Simulation summary

formula, space group, theory, result
BiCl3, P-31m, PBE+D3(BJ), volume of the unit cell (Z = 2) 249.9 Å³
Fe10GaAl5, I422, r²SCAN, volume of the unit cell 404.2 Å³; number of formula units Z 2; volume per atom 12.63 Å³
BiAgSeS, P3m1, r²SCAN+SOC, volume of the unit cell 314.3 Å³; number of atoms in the cell 12; volume per atom 26.19 Å³
Hf3AlC2 MAX phase, No. 194, r²SCAN, volume of the unit cell (12 atoms) 182.9 Å³
CaTiRuO6, No. 147, r²SCAN, volume of the unit cell (18 atoms) 224.6 Å³
AlB7N6P2, No. 6, GFN1-xTB (tight binding), volume of the unit cell (16 atoms) 191.4 Å³
Ni7PtGeSi3, No. 6, PET-OMat-S (machine-learned potential), volume of the unit cell (12 atoms) 141.4 Å³
Cs2CaZn2S4, No. 12, PBEsol, volume of the unit cell (Z = 2) 461.1 Å³
SnSi3CGe3, No. 8, GFN1-xTB (tight binding), volume of the unit cell (Z = 2) 328.5 Å³
ThFe2B2, I4/mmm, r²SCAN, volume of the unit cell (Z = 2) 130.2 Å³
YScInN3, No. 44, PBEsol, volume of the unit cell (12 atoms) 151.8 Å³
Pd4Al3, Immm, r²SCAN+SOC, volume of the unit cell (Z = 2) 204.4 Å³
W, No. 229, PBE, volume of the unit cell (2 atoms) 32.28 Å³
AgIn5, No. 140, HSE06, volume of the unit cell 605.6 Å³; number of formula units Z 4; volume per atom 25.23 Å³
Nb2MoPt, No. 123, GAM, volume of the unit cell 67.70 Å³; number of atoms in the cell 4; volume per atom 16.92 Å³
Mo3InTe3, No. 176, PET-OMAD-S (machine-learned potential), volume of the unit cell 345.7 Å³; number of atoms in the cell 14
Zr10Ga2CdIn3, No. 42, PBEsol, volume of the unit cell 1334 Å³; number of formula units Z 4
SiGe, No. 194, MACE-MPA-0 (machine-learned potential), volume of the unit cell 73.52 Å³; number of atoms in the cell 4
1T-HfS2, No. 164, r²SCAN+D3(BJ), volume of the unit cell (3 atoms) 66.53 Å³; volume per atom 22.18 Å³
W2IrRh5, Amm2, BEEF-vdW, volume of the unit cell (Z = 2) 233.0 Å³
CaFeNi2B2, No. 191, r²SCAN, volume of the unit cell 200.0 Å³; number of atoms in the cell 18
Ir3WO8, Immm, MACE-MPA-0 (machine-learned potential), volume of the unit cell 273.6 Å³; number of atoms in the cell 24
NaLaRuH6, No. 216, PET-OMAD-S (machine-learned potential), volume of the unit cell (36 atoms) 381.3 Å³
Mn2IrSi, No. 119, r²SCAN, volume of the unit cell (Z = 2) 105.7 Å³
CsK2P, No. 225, PBEsol, volume of the unit cell (16 atoms) 521.4 Å³
CaTa2O6, No. 12, r²SCAN, volume of the unit cell (Z = 2) 247.6 Å³
KCu2PSe4, I222, HSE06, volume of the unit cell (16 atoms) 422.4 Å³
ScSi2, No. 63, PBEsol, volume of the unit cell 194.7 Å³; number of formula units Z 4; volume per atom 16.22 Å³
NbCo4Zn, No. 216, r²SCAN, volume of the unit cell 296.9 Å³; number of formula units Z 4
LaYSc2O6, No. 123, r²SCAN, volume of the unit cell 130.4 Å³; number of atoms in the cell 10
Cr2GaN, P63/mmc, r²SCAN, volume of the unit cell 93.66 Å³; number of atoms in the cell 8; volume per atom 11.71 Å³
MgBeZn2O4, I-42m, PBE0, volume of the unit cell (Z = 2) 165.9 Å³